Simulation summary

r²SCAN gives TiTaCu5Pt in Pmm2 a volume of the unit cell (Z = 1) of 108.7 Å³.
HSE gives AuSn2Sb in R3m a unit cell volume (hexagonal axes) of 315.9 Å³ and a number of formula units Z of 3.
vdW-DF gives Mg2AsCl in R3m a unit-cell volume (hexagonal axes) of 342.9 Å³ and a number of atoms in the cell of 12.
GFN1-xTB (tight binding) predicts that SiGe in #166 has a volume of the conventional unit cell (hexagonal axes) of 276.4 Å³ and a number of formula units Z of 6.
GGA-PBEsol predicts that Cu2Al in #71 has a cell volume V (Z = 2) of 73.60 Å³.
optPBE-vdW gives CsCl-type ZnO a unit cell volume (Z = 1) of 19.67 Å³ and a volume per atom of 9.835 Å³.
HSEsol gives Mg8Zn3GaSe12 in #8 a volume of the conventional unit cell (Z = 4) of 2392 Å³ and a volume per atom of 24.92 Å³.
r²SCAN gives YGaAl2N4 in #25 a unit cell volume (Z = 1) of 98.49 Å³.
LDA gives Li2Y in #227 a cell volume (Z = 8) of 522.3 Å³ and a volume per atom of 21.76 Å³.
WC gives fcc Ti a unit cell volume of 67.05 Å³ and a number of atoms in the cell of 4.
GGA-PBEsol gives Heusler Ni2MnSb in #225 a unit-cell volume of 213.1 Å³ and a number of formula units Z of 4.
LDA predicts that HfRu2In in #225 has a unit cell volume (16 atoms) of 254.4 Å³.
r2SCANh predicts that Magnéli phase V4O7 has a conventional cell volume (22 atoms) of 220.9 Å³.
GGA-PBEsol gives LiCaHSiO4 in #4 a unit-cell volume of 170.8 Å³, a number of formula units Z of 2 and a volume per atom of 10.67 Å³.
r2SCAN+rVV10 predicts that Mg2InSbTe2 in #186 has a cell volume of 408.1 Å³, a number of formula units Z of 2 and a volume per atom of 34.01 Å³.
r²SCAN predicts that YNi3Al2 in #191 has a cell volume V (6 atoms) of 87.90 Å³ and a volume per atom of 14.65 Å³.
r2SCAN+rVV10 predicts that Th3AsN3 in #160 has a conventional cell volume (hexagonal axes) of 407.0 Å³, a number of atoms in the cell of 21 and a volume per atom of 19.38 Å³.
rigid-ion Morse (force field) gives β-CuAlO2 (remark: doubtful: it relaxed to a cell whose proportions differ from the given one's by over 8%) a cell volume (16 atoms) of 148.0 Å³.
GGA-PBE predicts that MnNiAg2 in #123 has a cell volume (4 atoms) of 61.57 Å³.
r2SCAN+rVV10 gives Sm6BiO12 in R-3 a unit-cell volume (hexagonal axes, 57 atoms) of 844.7 Å³.
r2SCAN+U predicts that BaLa4Cu5O12 in #83 has a cell volume V of 290.6 Å³, a number of atoms in the cell of 22 and a volume per atom of 13.21 Å³.
r²SCAN predicts that WMo2B2 in #127 has a volume of the conventional unit cell (Z = 2) of 114.1 Å³.
r²SCAN gives TiW in #139 a volume of the conventional unit cell of 258.1 Å³ and a number of atoms in the cell of 16.
r²SCAN predicts that Mg4ZnO5 in C2/m has a unit cell volume of 186.8 Å³, a number of formula units Z of 2 and a volume per atom of 9.340 Å³.
PET-MAD-S 1.6 (machine-learned potential) gives LaY5As3P3 in #8 a unit-cell volume (Z = 2) of 589.6 Å³.
r²SCAN predicts that Sr6(Te2O6)(TeO3)2Br4 in C2/m has a cell volume (52 atoms) of 1041 Å³.
GGA-PBE predicts that Y2O2Se in #139 has a volume of the conventional unit cell of 178.9 Å³ and a number of atoms in the cell of 10.
PET-MAD-S 1.6+D3(BJ) (machine-learned potential) gives In4N3P in #8 a unit-cell volume (Z = 2) of 280.7 Å³ and a volume per atom of 17.54 Å³.
PET-MAD-S 1.6 (machine-learned potential) gives YSc3Al2N6 in #8 a unit cell volume of 273.1 Å³ and a number of atoms in the cell of 24.
r²SCAN gives Rb2AuCuSe2 in C2/m a cell volume (Z = 2) of 412.3 Å³ and a volume per atom of 34.36 Å³.
MACE-MPA-0 (machine-learned potential) gives Sr2RuNbO6 in #87 a volume of the unit cell (20 atoms) of 261.4 Å³.
r2SCAN+rVV10 gives AuI2Cl in #12 a conventional cell volume of 573.6 Å³, a number of formula units Z of 4 and a volume per atom of 35.85 Å³.